Computed values

Q: What does r2SCAN give for Hf₂RuZn (#123)?
A: The absorptive part ε2 of the interband dielectric function averaged from 800 to 2500 nm is 30.

Task: estimate the r2SCAN result for tantalum nitride (#221) (using the WN cell parameters).
Answer: electronic density of states near the Fermi level (within about 0.2 eV) 0.660 states/eV per atom

Task: estimate the r2SCAN result for half-Heusler TbNiSb (#216).
Answer: maximum longitudinal piezoelectric stress coefficient 0.42 C/m2, effective d33 along the optimum direction 4.2 pC/N, max. piezo charge constant d (shear mode) 7.2 pC/N, hydrostatic d coefficient magnitude 0.0 pC/N, piezoelectric voltage constant g33 maximized over crystal orientation 23.2 mV m/N and square of the maximum thickness-mode electromechanical coupling factor 0.6 %

Task: estimate the r2SCAN result for YRh₄Ag (#216).
Answer: optical absorption per unit volume of a small spherical particle in water between 400 and 700 nm 16 μm²/μm³ and optical absorption per unit volume of a small spherical particle in water between 700 and 1350 nm 2.6 μm²/μm³

Task: estimate the HSE06 result for the magnesium vacancy in magnesium orthosilicate (#227).
Answer: trap level Et − Ev (-/2-) 1.79 eV and trap depth Ec − Et (-/2-) 5.19 eV

Q: What does r2SCAN give for TiWP₂ (#164)?
A: The volume per atom is 15 Å³ per atom.

Task: estimate the r2SCAN+U result for CePuCl₆ (#174).
Answer: opposite-spin valence band edge below the VBM 1.40 eV and conduction band edge splitting ΔEc between spin channels 1.38 eV

Task: estimate the PBEsol result for Mn₂CoNi₃ (#65).
Answer: volume per atom 11 Å³ per atom

Q: What does DD-RSH-CAM give for a hydrogen interstitial defect in lithium hexafluorotantalate (#148)?
A: The trap level Et − Ev (+/-) is 9.71 eV and the trap depth Ec − Et (+/-) is 3.31 eV.

Q: What does r2SCAN give for a hcp iron(10-10) slab?
A: The E_surf is 1.5 J/m2.
In experiments on Fe (phase not stated), the mean surface energy is 1.95 J/m² (crystal-vapor).

Task: estimate the r2SCAN with HSE06 band edges result for the nitrogen vacancy in Li₈N₂Te (#109).
Answer: zero-phonon line for electron capture in charge state +2 2.41 eV, relaxation energy for electron capture in charge state +2 0.58 eV, avg. phonon energy (e⁻ capture at q = +2) 57 meV, Huang–Rhys factor (lower bound) for electron capture in the +2 charge state 10.1, configuration-coordinate crossing-point barrier for electron capture by the +2 charge state 1.45 eV and luminescence band maximum for radiative capture of an electron by the defect with charge +2 1.83 eV

Q: What does r2SCAN+rVV10 give for YbCd₂Sb₂ (#164)?
A: The barycentre of the filled part of the Sb 5s band referenced to the Fermi energy is -10.21 eV, the Sb 5p electron count per atom (filled states) is 4.3 and the barycentre of the filled part of the Sb 5p band referenced to the Fermi energy is -3.20 eV.

Q: What does r2SCAN give for YSi₃N₅ (#19)?
A: The c-axis hole mass mh,c is 2.8 m_0, the hole effective mass along [010] is 5.2 m_0 and the a-axis hole effective mass is 16 m_0.

Q: What does PET-OMAD-S (machine-learned potential) give for LiHTe (#40) (remark: doubtful: it relaxed to a cell whose proportions differ from the given one's by over 8%; without LO-TO splitting)?
A: The top zone-centre optical mode is 1959 cm⁻¹.

Q: What does r2SCAN give for Cs3Au2O4 (C2)?
A: The computed energy band gap is 1.7 eV.

Task: estimate the r2SCAN+rVV10 result for C₁₁H₁₂F₆ (#2).
Answer: ⟨q_Bader⟩(C) 0.31 e, ⟨q_Bader⟩(H) 0.06 e and ⟨q_Bader⟩(F) -0.68 e

Task: estimate the r2SCAN result for LaZrGe (I4/mmm).
Answer: density 6.44 g/cm³

Q: What does r2SCAN + SOC give for Sr2FeN2 (C2/m)?
A: The Fe orbital moment for magnetization along [1 0 −0.70] is 0.030 μB and the Fe orbital moment for magnetization along [102] is 0.038 μB.

Task: estimate the r2SCAN result for Pd₂NiAl (#225).
Answer: DOS(EF) 0.58 per eV per atom

Q: What does r2SCAN shifted to the HSE06 gap give for M'-europium orthotantalate?
A: The direct optical absorption onset E_onset at 1 μm⁻¹ is 3.54 eV, the computed blueshift of the absorption onset from the bandgap is 0.04 eV, the direct optical absorption onset E_onset at 10 μm⁻¹ is 3.65 eV, the α_direct at λ = 589 nm is 0.00 per μm and the maximum theoretical PV efficiency for a 0.5-micrometer-thick absorber (direct absorption only) is 1.1 %.

Task: estimate the r2SCAN result for Hf2Ni2Sb (P4/mbm).
Answer: maximum ρλ over the transport axes 36.2 ×10⁻¹⁶ Ω m²

Q: What does r2SCAN+rVV10 give for the NbPd₃(112)/Si₂N₂O(100) interface?
A: The minimum interfacial distance is 1.92 Å.

Q: What does r2SCAN give for a niobium dioxyfluoride(11-1) slab (#9) (alternate slab termination) (remark: may be polar)?
A: The E_surf is 1.6 J/m2.

Task: estimate the OFR2 result for MgAgLa₄HgSn (#47).
Answer: volume per atom 29 Å³ per atom

Q: What does HSE06 give for CoRh₂TeO₈ (#65)?
A: The size of the largest magnetic moment inside any cobalt atomic sphere is 2.99 μB, the size of the largest magnetic moment inside any oxygen atomic sphere is 0.37 μB and the size of the largest magnetic moment inside any rhodium atomic sphere is 0.27 μB.

Task: estimate the PBEsol result for cesium lead iodide (#140) (remark: without LO-TO splitting).
Answer: top zone-centre optical mode 115 cm⁻¹

Task: estimate the HSE06 result for RbAlTe₂ (#140).
Answer: computed energy band gap 2.6 eV

Q: What does r2SCAN give for RbKSc₂S₄ (#187)?
A: The effective mass of conduction electrons within the a–b plane is 0.69 m_0 and the conduction-band effective mass along c is 1.0 m_0.

Q: What does r2SCAN give for Nb₂CoB₂ (#71)?
A: The volume per atom is 11 Å³ per atom.

Q: What does r2SCAN give for HfTi₄Zn (#123)?
A: The maximum ρλ over the transport axes is 15.8 ×10⁻¹⁶ Ω m².

Q: What does r2SCAN give for Ca₂NiIrSn₂ (#72)?
A: The average Bader volume per Ca atom is 15.1 Å³, the average Bader volume per Ni atom is 16.3 Å³, the average Bader volume per Ir atom is 24.5 Å³ and the average Bader volume per Sn atom is 33.0 Å³.

Task: estimate the r2SCAN result for BaCaGa₄O₈ (#162).
Answer: mass-specific isochoric heat capacity at 298 K 0.461 J/g·K